Simulation summary

orthorhombic FeAs2(101)/monoclinic Ga2O3(100) heterojunction by r²SCAN+rVV10 with HSE06 band edges => VBM of FeAs2 relative to Ga2O3 3.20 eV, CBM of FeAs2 relative to Ga2O3 0.351 eV